First-principles data

glassy Si₄₃Se₃₆S₂₁ | r2SCAN with HSE06's shift (remark: a learned potential made the glass; this method failed a lab check: Tauc gap, between like materials) | calculated Tauc gap: 2.41 eV
Sr₂Cu₃Ga₂ (#12) | DFT (r2SCAN) | states at the Fermi level: 0.50 per eV per atom